formula & space group & system & functional & result \\
\hline
orthorhombic InNbCl5 & Imma, no. 74 & - & PBEsol+DMFT & Sommerfeld parameter γ 21.315 mJ/(mol K²) \\
orthorhombic MnFeAl12 & Amm2, no. 38 & - & r2SCAN meta-GGA & E_hull 8 meV/atom; E_coh per atom 3.77 eV atom⁻¹; N(EF) 0.24 per eV per atom; Sommerfeld constant without mass enhancement 8.0 mJ/(mol K²); theoretical density 3.47 g/cc \\
Fe15Co & Pm-3m & - & r2SCAN meta-GGA & S_vib(50 K) 16 J/(mol K); S_vib(100 K) 94 J/(mol K); S_vib(200 K) 275 J/(mol K); S_vib(298 K) 413 J/(mol K); S_vib(600 K) 678 J/(mol K); S_vib(1000 K) 878 J/(mol K) \\
cubic MgZrAuZn & F-43m, no. 216 & - & r2SCAN meta-GGA & E_hull 29 meV/atom; E_coh per atom 3.54 eV atom⁻¹; N(EF) 0.39 per eV per atom; Sommerfeld constant without mass enhancement 3.68 mJ/(mol K²); theoretical density 8.67 g/cc; formation energy per atom including spin-orbit coupling -0.483 eV atom⁻¹ \\
cubic ScFe2In & Fm-3m, no. 225 & - & PBEsol+DMFT & Sommerfeld parameter γ 62.20 mJ/(mol K²) \\
tetragonal Hf2Co2PdAl5 & P4/mbm, no. 127 & - & r2SCAN meta-GGA & E_hull 82 meV/atom; E_coh per atom 4.97 eV atom⁻¹; N(EF) 0.34 per eV per atom; Sommerfeld constant without mass enhancement 8.0 mJ/(mol K²); theoretical density 7.87 g/cc; formation energy per atom including spin-orbit coupling -0.546 eV atom⁻¹ \\
hexagonal BaPd5 & P6/mmm, no. 191 & - & r2SCAN meta-GGA & constant-volume heat capacity at 50 K 68.4 J/(mol K); constant-volume heat capacity at 100 K 115.8 J/(mol K); constant-volume heat capacity at 200 K 139.8 J/(mol K); constant-volume heat capacity at 298 K 145.2 J/(mol K); constant-volume heat capacity at 600 K 148.2 J/(mol K); constant-volume heat capacity at 1000 K 149.4 J/(mol K) \\
hexagonal LiMg(NH3)2(BH4)3 & P63/m, no. 176 & - & r2SCAN meta-GGA & S_vib(50 K) 18 J/(mol K); S_vib(100 K) 72 J/(mol K); S_vib(200 K) 185 J/(mol K); S_vib(298 K) 280 J/(mol K); S_vib(600 K) 503 J/(mol K); S_vib(1000 K) 722 J/(mol K) \\
trigonal AgCrPuO6 & P-31c, no. 163 & - & r²SCAN+U & E_hull 208 meV/atom; N(EF) 0.29 per eV per atom; Sommerfeld constant without mass enhancement 6.12 mJ/(mol K²); theoretical density 7.39 g/cc; Fermi-level DOS including spin-orbit effects 0.29 per eV per atom \\
orthorhombic Y3GaSi & Cmmm, no. 65 & - & r2SCAN meta-GGA & E_hull 31 meV/atom; E_coh per atom 4.68 eV atom⁻¹; N(EF) 0.38 per eV per atom; Sommerfeld constant without mass enhancement 4.55 mJ/(mol K²); theoretical density 4.92 g/cc \\
La2Ni2Au & Cmmm & - & r2SCAN meta-GGA & E_hull 10 meV/atom; E_coh per atom 4.64 eV atom⁻¹; N(EF) 0.75 per eV per atom; Sommerfeld constant without mass enhancement 8.85 mJ/(mol K²); theoretical density 9.17 g/cc; formation energy per atom including spin-orbit coupling -0.528 eV atom⁻¹ \\
tetragonal TiTa2B2 & P4/mbm, no. 127 & - & PBEsol+DMFT at 600 K with a fixed double counting & share of the density of states projected onto magnetic ions at the poorer gap edge in dynamical mean-field theory (0 if there is no gap or a wide band sets it) 0.00 %; electronic heat capacity coefficient by DMFT 8.015 mJ/(mol K²) \\
orthorhombic SrLaRu2O6 & Pmn21, no. 31 & - & r2SCAN meta-GGA & E_hull 16 meV/atom; E_coh per atom 5.76 eV atom⁻¹; N(EF) 0.34 per eV per atom; Sommerfeld constant without mass enhancement 7.9 mJ/(mol K²); theoretical density 7.08 g/cc \\
tetragonal Zr3Pd4Bi4 & I-42m, no. 121 & - & r2SCAN meta-GGA & constant-volume heat capacity at 50 K 109 J/(mol K); constant-volume heat capacity at 100 K 204 J/(mol K); constant-volume heat capacity at 200 K 253 J/(mol K); constant-volume heat capacity at 298 K 264 J/(mol K); constant-volume heat capacity at 600 K 272 J/(mol K); constant-volume heat capacity at 1000 K 274 J/(mol K) \\
tetragonal SrFe4Ge6 & I-42m, no. 121 & - & r2SCAN meta-GGA & E_hull 166 meV/atom; E_coh per atom 4.00 eV atom⁻¹; N(EF) 0.48 per eV per atom; Sommerfeld constant without mass enhancement 12.4 mJ/(mol K²); theoretical density 6.91 g/cc \\
monoclinic VPd6Au3 & P21/m, no. 11 & - & r2SCAN meta-GGA & E_hull 13 meV/atom; E_coh per atom 4.13 eV atom⁻¹; N(EF) 0.64 per eV per atom; Sommerfeld constant without mass enhancement 15.1 mJ/(mol K²); theoretical density 13.67 g/cc; formation energy per atom including spin-orbit coupling -0.177 eV atom⁻¹ \\
rhombohedral Cs4Ce3AgS8 & R-3m, no. 166 & - & r²SCAN+rVV10 & E_hull 63 meV/atom; E_coh per atom 4.48 eV atom⁻¹; N(EF) 0.92 per eV per atom; Sommerfeld constant without mass enhancement 34.6 mJ/(mol K²); theoretical density 4.61 g/cc \\
Hf2ZrFe2Pd2As4 & Pm & - & r2SCAN meta-GGA & E_hull 49 meV/atom; E_coh per atom 5.05 eV atom⁻¹; N(EF) 0.17 per eV per atom; Sommerfeld constant without mass enhancement 4.4 mJ/(mol K²); theoretical density 9.32 g/cc; formation energy per atom including spin-orbit coupling -0.733 eV atom⁻¹ \\
(100) tetragonal CaNiO3 surface & I4/mcm, no. 140 & 7.6 Å thick & PBEsol+DMFT & Sommerfeld parameter γ 4.970 mJ/(mol K²) \\
ScGa6 & P4/nbm & - & r2SCAN meta-GGA & E_hull 49 meV/atom; E_coh per atom 3.25 eV atom⁻¹; N(EF) 0.18 per eV per atom; Sommerfeld constant without mass enhancement 3.01 mJ/(mol K²); theoretical density 6.12 g/cc \\
CuNi4Zn5 & P4/mmm & - & PBEsol+DMFT & Sommerfeld parameter γ 8.98 mJ/(mol K²) \\
tetragonal Ba2Sc2Sb2P & I4/mmm, no. 139 & - & r²SCAN+rVV10 & E_hull 45 meV/atom; E_coh per atom 4.46 eV atom⁻¹; N(EF) 0.81 per eV per atom; Sommerfeld constant without mass enhancement 13.30 mJ/(mol K²); theoretical density 4.90 g/cc; formation energy per atom including spin-orbit coupling -1.313 eV atom⁻¹ \\
triclinic BaMoF6 & P-1, no. 2 & - & r²SCAN+U & constant-volume heat capacity at 50 K 46.4 J/(mol K); constant-volume heat capacity at 100 K 97.6 J/(mol K); constant-volume heat capacity at 200 K 147.2 J/(mol K); constant-volume heat capacity at 298 K 169.6 J/(mol K); constant-volume heat capacity at 600 K 190.4 J/(mol K); constant-volume heat capacity at 1000 K 196.0 J/(mol K) \\
HfSnO4 & Cmmm & - & DFT (PBEsol) & min. optical phonon freq. at Γ (imag. as negative) 119.2 cm⁻¹; average linear thermal expansion coefficient at room temperature 2.744 ppm/K; mode-averaged Grüneisen parameter at room temperature 0.658; constant-pressure heat capacity (Cp) at room temperature 114.60 J/(mol K); absolute entropy at 298.15 K 116.88 J/(mol K) \\